DFT results

We ran DFT (PBEsol) on BaRu (P6_3/mmc) and found that its resistivity times mean free path, ρλ (along c) is 4.571 10⁻¹⁶ Ω m².
We ran r2SCAN meta-GGA on InGa2CrS6 (C2/c) and found that its rms displacement at 298 K (Cr, a) is 0.082 Å, its rms displacement at 298 K (Cr, b) is 0.078 Å, its rms displacement at 298 K (Cr, c) is 0.076 Å, its rms displacement at 298 K (S, a) is 0.115 Å, its rms displacement at 298 K (S, b) is 0.102 Å and its rms displacement at 298 K (S, c) is 0.092 Å.